* cubic Ba2O6SnTi [Fm-3m]: rigid-ion Morse (force field) conventional cell volume (Z = 4) 536.0 Å³
* trigonal AuB3Ti2 [P-3m1]: DFT-r2SCAN conventional cell volume (12 atoms) 129.2 Å³
* B2 RuTi [Pm-3m]: DFT-r2SCAN conventional cell volume 28.95 Å³, number of formula units Z 1
* orthorhombic AgLiNbZr [Pmm2]: DFT (LDA) conventional cell volume (8 atoms) 136.3 Å³, volume per atom 17.04 Å³
* monoclinic MoNb10 [C2/m]: DFT-r2SCAN conventional cell volume 390.6 Å³, number of atoms in the cell 22, volume per atom 17.75 Å³
* monoclinic O9S2W [P21/c]: r²SCAN+rVV10 conventional cell volume (Z = 4) 643.7 Å³, volume per atom 13.41 Å³
* rhombohedral H2O6SnW [R-3]: DFT-PBEsol conventional cell volume (hexagonal axes, Z = 3) 267.0 Å³
* tetragonal Al4CoNbNi2 [P4/mmm]: MS-B86bl conventional cell volume 105.7 Å³, number of formula units Z 1
* tetragonal AsKMg [P4/nmm]: PET-MAD-S 1.6 (machine-learned potential) conventional cell volume (Z = 2) 160.5 Å³
* triclinic Cd2O7V2 [P-1]: DFT-r2SCAN conventional cell volume 281.6 Å³, number of formula units Z 2
* orthorhombic OsRe [Pmma]: PET-OMAD-S (machine-learned potential) conventional cell volume (Z = 2) 56.80 Å³, volume per atom 14.20 Å³
* LaSbTe [Pnma]: DFT-r2SCAN conventional cell volume 383.3 Å³, number of formula units Z 4